Task: estimate the DFT-r2SCAN result for In2Ge2O7 (Fd-3m).
Answer: main component Vzz of the EFG tensor at In -11.8 ×10²¹ V/m², ηQ(In) 0.00, modulus of the indium nuclear quadrupole coupling e²Qq/h 220 MHz, highest In NQR frequency 36.6 MHz, main component Vzz of the EFG tensor at Ge 1.82 ×10²¹ V/m² and ηQ(Ge) 0.00

Q: What does DFT-r2SCAN give for ABW-type LiZnPO₄·H₂O?
A: The main component Vzz of the EFG tensor at Li is -0.063 ×10²¹ V/m², the ηQ(Li) is 0.35, the modulus of the lithium nuclear quadrupole coupling e²Qq/h is 0.061 MHz, the highest Li NQR frequency is 0.031 MHz, the main component Vzz of the EFG tensor at Zn is -2.38 ×10²¹ V/m² and the ηQ(Zn) is 0.37.